Computed values

Calculations on the point defect $\mathrm{Se_{i}}$ in ordered Cd$_{0.5}$Zn$_{0.5}$Se (Pmn2$_{1}$, No. 31) with r2SCAN+rVV10 with HSE06 band edges yield an unpaired electron number in the q = +1 state of 1 and an unpaired electron number in the q = 0 state of 0.00.
Calculations on W4AlGe (I422) (on the lattice of Ta4AlGe) with DFT-r2SCAN (remark: without LO-TO splitting) yield a highest phonon wavenumber at q = 0 (without LO–TO splitting) of 411 cm⁻¹.